First-principles data

DFT-r2SCAN run on amorphous 73.4ZrO2-26.6Ta2O5 (mol%) (remark: a learned potential made the glass) finished: total dielectric constant (electronic + ionic) = 21.118
DFT-r2SCAN run on amorphous As45S34Se21 (remark: a learned potential made the glass) finished: total dielectric constant (electronic + ionic) = 10.329